tin molybdenum oxide (Sn4MoO11) (No. 2) was studied in hybrid DFT (HSE06), where its calculated Eg (direct) equals 3.34 eV and its calculated band gap in the presence of spin-orbit coupling equals 3.34 eV.
Within hybrid DFT (HSE06), ordered Cu2SiSe2.5S0.5 (No. 8) is found to have a mean S–neighbor distance (4 nearest neighbors) of 2.289 Å and a mean Se–neighbor distance (4 nearest neighbors) of 2.390 Å.
Within hybrid DFT (HSE06), copper zinc gallium selenide (CuZnGaSe3) (No. 8) is found to have a calculated Eg (direct) of 1.16 eV, a calculated band gap in the presence of spin-orbit coupling of 1.13 eV, a calculated density of 5.35 g/cm^3 and an energy above the lowest-energy combination of other phases of 15 meV atom⁻¹.
Ba4GeI4 (No. 12) was studied in r2SCAN+rVV10, where its hole effective mass along the b axis equals 0.67 m0.